Calculated properties

- tetragonal PmRhIn5 (P4/mmm): r²SCAN (remark: 4f moments left out) net moment per formula unit 0.00 μB
- trigonal Ba3Fe2PbO9 (P-3m1): LDA (remark: not the ground state) net moment per formula unit 7.67 μB
- hexagonal TmZnIn (P63/mmc): optPBE-vdW (remark: another spin order may be lower) net moment per formula unit 1.28 μB
- CaNb2O6 (Pmc21): r²SCAN net moment per formula unit 0.00 μB
- triclinic FePt4Ni7 (P-1): GGA-PBEsol (remark: another spin order may be lower) net moment per formula unit 8.78 μB
- ZnAl2SnO6 (P21/c): r2SCAN+rVV10 net moment per formula unit 0.00 μB
- rhombohedral AuSbF6 (R-3): r²SCAN net moment per formula unit 0.00 μB
- TlB4O6 (R-3): r²SCAN net moment per formula unit 0.00 μB
- orthorhombic TiGaSi (Cmcm): r²SCAN net moment per formula unit 0.00 μB
- tetragonal Ca4Sb2BrCl (I-4m2): r²SCAN net moment per formula unit 0.00 μB
- hexagonal InTa3Si6N12 (P-62m): r2SCAN+rVV10 (remark: the magnetic order is undecided) net moment per formula unit 0.50 μB
- delafossite AgFeO2 (R-3m): r2SCAN+U+rVV10 net moment per formula unit 0.00 μB
- Hf2Si3As (Amm2): r²SCAN net moment per formula unit 0.00 μB
- BaV3O8 (P21/m): BEEF-vdW (remark: other calculations of this phase find no net moment) net moment per formula unit 1.00 μB
- orthorhombic Fe3Co3PdNi5 (Pmm2): LDA (remark: another spin order may be lower) net moment per formula unit 16.11 μB
- tetragonal CaPt5P (P4/mmm): r²SCAN net moment per formula unit 0.00 μB